ilmenite FeTiO3 (R-3) (metal: Li) was studied in r2SCAN+rVV10, where its onset voltage of reduction relative to lithium equals 2.20 V and its Q_red (first step, Li uptake) equals 353 mAh/g.